| Formula | Symmetry | Functional | Result |
|---|---|---|---|
| Li2Sc2HfS6 | C2/m, monoclinic | r²SCAN | effective hole mass parallel to b 0.53 m₀; hole eff. mass (a direction) 0.56 m₀; out-of-plane hole effective mass (⊥ ab) 1.7 m₀ |
| SrScIn2 | P4/mmm, tetragonal | r²SCAN | unscreened free-carrier plasma energy ħω_p 4.38 eV; minimum unscreened plasma energy over polarizations 3.21 eV; lowest plasmon energy ħω_pl 11.38 eV; plasmonic quality factor −ε_1/ε_2 at 633 nm 0.15; absorptance averaged over the solar spectrum in the opaque limit 41 %; daylight transmission at 10 nm thickness 24 % |
| NaAg5F8 | C2, monoclinic | r2SCAN shifted to the HSE06 gap | calculated energy difference ΔE (absorption onset minus band gap) 0.11 eV; direct-transition absorption onset at α = 10 × 10⁴ cm⁻¹ 1.71 eV; η_max of an ideal 0.5 μm thick solar cell (direct transitions only) 26.7 % |
| Mg2PtAg | Fm-3m, cubic | r²SCAN | ħω_max 37 meV |